compound  space group  functional  mean linear thermal expansion coefficient at 300 K from r2SCAN [10⁻⁶/K]  mean α$_L$ (r²SCAN, 300–1000 K) [10⁻⁶/K]  average Grüneisen parameter at 300 K (r2SCAN)  r2SCAN thermal pressure coefficient at 300 K [MPa/K]
Ca2Pb  Pnma  r2SCAN, quasi-harmonic to first order  16.7  17.1  1.19  1.46